Calculated properties

Calculations on Sc2TeSe2 [Immm] with a model fitted to full electron-phonon transport (PBEsol, on bands fitted to HSE06's, with spin-orbit coupling) yield an optimised power factor S²σ for hole doping (directional mean, model calibrated on full matrix elements) of 5.1 μW/(cm K²).